crystal & space group & method & result \\
\hline
C1 In1 Mn1 Sc2 & P4/mmm, #123 & DFT-r2SCAN & energy above hull 0.0 meV/atom; cohesive energy 4.86 eV/atom; states at Fermi level 0.34 per eV per atom; unenhanced Sommerfeld coefficient 4.05 mJ/(mol K²); density 5.34 g/cm³ \\
Si1 Ta1 V1 & P4/nmm, #129 & PBEsol+DMFT & electronic heat capacity coefficient γ 7.584 mJ/(mol K²) \\